First-principles data

Ge3 Ta2 Ti3 (P63/mcm); r2SCAN; Im ε_inter at ħω = 3 eV: 11; Im ε_inter at ħω = 5 eV: 12
Be4 N2 O3 Si1 (I-4m2); AFQMC on cohesion (with the RPA's size correction); AFQMC cohesive energy: 6.02 eV/atom; correlation fraction of the cohesive energy (E_coh^corr/E_coh): 27 %
Cl2 I1 Ru1 (Cmcm); r2SCAN+rVV10; first-neighbor distance r(Ru–Cl): 2.36 Å; first-neighbor distance r(Ru–I): 2.67 Å
Si, Ge(Si)-Fe(i) associate; HSE06; binding energy Eb ((Ge(Si)–Fe(i))^+1 from Ge(Si)^0 + Fe(i)^+1, energy cost of separating the pair): -0.01 eV; binding energy Eb ((Ge(Si)–Fe(i))^0 from Ge(Si)^0 + Fe(i)^0, energy cost of separating the pair): -0.04 eV
Mn6GaGe (P-6m2); HSE06; calculated Eg: 0.00 eV
Al1 Sb1 Se4 (C2/m); r2SCAN+rVV10 (remark: may be too low, without LO-TO splitting); upper limit of the phonon spectrum: 337 1/cm
In2 S1 Se2 (C2/m), at 600 K; r2SCAN+rVV10; cutoff frequency for 50% of the phonon heat transport: 32 1/cm; cutoff frequency for 90% of the phonon heat transport: 75 1/cm
AuF (P21/m); r2SCAN+rVV10; plasma energy: 0.84 eV; RMS Fermi velocity: 2.57 ×10⁵ m/s; ρ0λ product: 207 ×10⁻¹⁶ Ω m²; minimum plasma frequency: 0.38 eV; maximum plasma energy ħω_p: 1.00 eV; product of resistivity and electron mean free path along the most favourable axis: 134 ×10⁻¹⁶ Ω m²